Within AMSET without the carriers' screening of phonons (r2SCAN's bands fitted to HSE06's, with spin-orbit coupling), Ge1 K1 Sb1 (R3m) (temperature: 300, bands: hse06, carriers: electrons, doping: 19) is found to have a μ<sub>e</sub> (AMSET, 300 K) of 309 cm² V⁻¹ s⁻¹, an AMSET electron mobility along the second-best axis at 300 K of 405 cm² V⁻¹ s⁻¹, a POP share of the total electron scattering rate at 300 K (pure crystal) of 89 %, an electron POP scattering rate at 300 K (undoped crystal) of 18.4 per ps, an electron mobility at n = 10¹⁹ cm⁻³ and 300 K (AMSET) of 190 cm² V⁻¹ s⁻¹ and an AMSET n-type conductivity at 300 K for n = 10¹⁹ cm⁻³ of 304 S/cm.

Within AMSET (r2SCAN's bands fitted to HSE06's, with spin-orbit coupling), Cu2 Mg1 Si1 Te4 (I-42m) (temperature: 300, bands: hse06, carriers: electrons, doping: 19) is found to have a μ<sub>e</sub> (AMSET, 300 K) of 310 cm² V⁻¹ s⁻¹, an AMSET electron mobility along the second-best axis at 300 K of 343 cm² V⁻¹ s⁻¹, a POP share of the total electron scattering rate at 300 K (pure crystal) of 88 %, an electron POP scattering rate at 300 K (undoped crystal) of 13.3 per ps, an electron mobility at n = 10¹⁹ cm⁻³ and 300 K (AMSET) of 190 cm² V⁻¹ s⁻¹ and an AMSET n-type conductivity at 300 K for n = 10¹⁹ cm⁻³ of 304 S/cm.